Calculated properties

| Formula | Symmetry | Functional | Result |
|---|---|---|---|
| Co1 Cu5 In4 | P3m1, #156 | GGA-PBEsol | unit cell volume 164.1 Å³; number of formula units Z 1; volume per atom 16.41 Å³ |
| Ge1 O4 Si1 | P321, #150 | GGA-PBE | unit cell volume 206.7 Å³; number of formula units Z 2 |
| Cd1 Se5 Sn4 | I4/m, #87 | HSE | unit cell volume (20 atoms) 532.3 Å³ |
| Mg2 Si2 Y1 | P4/mmm, #123 | LDA | cell volume (Z = 1) 95.75 Å³ |
| Ga1 In1 N4 Y2 | P2/m, #10 | LDA | conventional cell volume (8 atoms) 99.72 Å³; volume per atom 12.47 Å³ |
| C5H6N2S5 | P-1 | rVV10 | cell volume (36 atoms) 497.3 Å³ |
| Hg4 Li5 Pb1 | P4/mmm, #123 | r²SCAN | volume of the conventional unit cell 188.1 Å³; number of atoms in the cell 10 |
| Br1 Cl3 Hg1 Na2 | Amm2, #38 | GGA-PBEsol | cell volume V (14 atoms) 361.9 Å³ |
| O5 V1 Zn3 | P21, #4 | r2SCAN+U | cell volume (Z = 4) 473.8 Å³ |
| Ag7 Pt1 | C2/m, #12 | GGA-PBEsol | volume of the unit cell (Z = 2) 261.9 Å³ |
| C6H9N3OS | P21/c, #14 | r2SCAN+rVV10 | unit cell volume 755.2 Å³; number of formula units Z 4 |
| C6H16Al2Cl4N2 | P-1 | rev-vdW-DF2 | volume of the conventional unit cell 339.1 Å³; number of formula units Z 1 |
| tin carbide | P3m1, #156 | PET-OMAD-S (machine-learned potential) | cell volume V (10 atoms) 159.4 Å³ |
| Br2 O1 Y2 | C2/m, #12 | r2SCAN+D3(BJ) | unit cell volume (20 atoms) 507.8 Å³ |
| Ba2 Pd1 Sr8 | P-1, #2 | r²SCAN | unit cell volume 595.8 Å³; number of atoms in the cell 11 |
| Ru1 Y1 | P63/mmc, #194 | r²SCAN | volume of the conventional unit cell 91.84 Å³; number of formula units Z 2 |
| Ag15 Mn2 O3 | C2/m, #12 | r²SCAN | unit cell volume (Z = 2) 628.0 Å³ |
| Ag1 Cl4 Cu3 | I-42m, #121 | LDA | conventional cell volume (Z = 2) 310.7 Å³; volume per atom 19.42 Å³ |
| Ag1 Cd1 Ga1 Se3 | Cm, #8 | HSE | unit cell volume 317.8 Å³; number of formula units Z 2 |
| ReRuB4 | P-6m2 | r²SCAN | unit-cell volume 53.70 Å³; number of formula units Z 1; volume per atom 8.950 Å³ |
| B2 Cr1 O6 | I-42m, #121 | r²SCAN | unit cell volume 523.8 Å³; number of atoms in the cell 36; volume per atom 14.55 Å³ |
| SrBaTi2O6 | P4/mmm | GGA-PBE | unit-cell volume 126.8 Å³; number of atoms in the cell 10 |
| Ag1 Cs1 I2 | P4/nmm, #129 | PET-MAD-S 1.6 (machine-learned potential) | volume of the conventional unit cell (8 atoms) 343.8 Å³ |
| Cu1 Ga5 | P21/m, #11 | r²SCAN | unit cell volume (Z = 2) 208.6 Å³; volume per atom 17.38 Å³ |
| C2 Se1 Sn1 Ti4 | P-6m2, #187 | GGA-PBEsol | unit cell volume (Z = 1) 110.4 Å³ |
| Na2 Ni1 Sr6 | Fm-3m, #225 | r²SCAN | unit cell volume (36 atoms) 1690 Å³ |
| FeRh2Ga3 | P4/mmm | HSE | unit cell volume 76.94 Å³; number of formula units Z 1 |
| zinc-blende gallium(III) phosphide | - | rSCAN | unit cell volume (8 atoms) 164.4 Å³ |
| Ir1 O4 Ru1 | P-421m, #113 | MACE-MPA-0 (machine-learned potential) | volume of the conventional unit cell 132.4 Å³; number of formula units Z 2 |
| α-Si3N4 | P31c | MACE-MPA-0 (machine-learned potential) | unit cell volume 298.0 Å³; number of atoms in the cell 28 |
| Ag1 Cu1 In2 Ni2 | Amm2, #38 | r²SCAN | conventional cell volume 207.9 Å³; number of formula units Z 2 |
| Ag1 As2 Cu1 Ga4 Te4 | C222, #21 | HSE | unit cell volume (24 atoms) 646.5 Å³ |